{"formula": "GaAgSr", "sg": "No. 44", "xc": "PET-OMAD-S (machine-learned potential)", "lowest zone-centre optic mode frequency (negative when imaginary) [cm⁻¹]": 68.24}
{"formula": "PtRu₃Lu₂", "sg": "No. 166", "case": "on the lattice of La2Ru3Pt", "xc": "GGA-PBEsol", "lowest zone-centre optic mode frequency (negative when imaginary) [cm⁻¹]": 38.98}
{"formula": "In₂AlMg", "sg": "No. 119", "xc": "r²SCAN", "lowest zone-centre optic mode frequency (negative when imaginary) [cm⁻¹]": 83.93}
{"formula": "SnZn₄Se₅", "sg": "No. 139", "case": "on the lattice of Cd4SnSe5", "xc": "r²SCAN", "lowest zone-centre optic mode frequency (negative when imaginary) [cm⁻¹]": -118.0}
{"formula": "hexagonal ZnTe", "sg": "No. 186", "case": "-2.4% biaxial strain in the (10-10) plane", "xc": "r²SCAN", "lowest zone-centre optic mode frequency (negative when imaginary) [cm⁻¹]": 38.62, "ε_∞ (isotropic average)": 7.649, "isotropically averaged refractive index n(λ → ∞)": 2.766, "measured": "unstrained ZnTe (F-43m): refractive index 2.79 (at 1064 nm); unstrained ZnTe (zincblende, F-43m): electronic permittivity 7.3"}
{"formula": "HfAu2", "sg": "P6/mmm", "case": "on the lattice of HfCu2", "xc": "N12", "lowest zone-centre optic mode frequency (negative when imaginary) [cm⁻¹]": 52.98}
{"formula": "CuGaSnTe4", "sg": "I-4", "case": "on the lattice of CuAlSnTe4", "xc": "MACE-MPA-0 (machine-learned potential)", "lowest zone-centre optic mode frequency (negative when imaginary) [cm⁻¹]": 52.87}
{"formula": "PbCu₂STeSe", "sg": "No. 4", "xc": "GGA-PBEsol", "lowest zone-centre optic mode frequency (negative when imaginary) [cm⁻¹]": 17.68}
{"formula": "MgCN₂", "sg": "No. 194", "case": "+2.25% shear strain between [1-100] and [0001]", "xc": "r²SCAN", "lowest zone-centre optic mode frequency (negative when imaginary) [cm⁻¹]": 40.70, "ε_∞ (isotropic average)": 3.211, "isotropically averaged refractive index n(λ → ∞)": 1.792}
{"formula": "RhV₄", "sg": "No. 12", "xc": "r²SCAN", "lowest zone-centre optic mode frequency (negative when imaginary) [cm⁻¹]": 147.8}
{"formula": "MoLuO₄I", "sg": "No. 12", "xc": "PET-MAD-S 1.6 (machine-learned potential)", "lowest zone-centre optic mode frequency (negative when imaginary) [cm⁻¹]": 32.90}
{"formula": "CdLi₂I₄", "sg": "No. 121", "xc": "BEEF-vdW", "remark": "doubtful: the result may have an error that comes from the set-up or the analysis", "lowest zone-centre optic mode frequency (negative when imaginary) [cm⁻¹]": -40.19}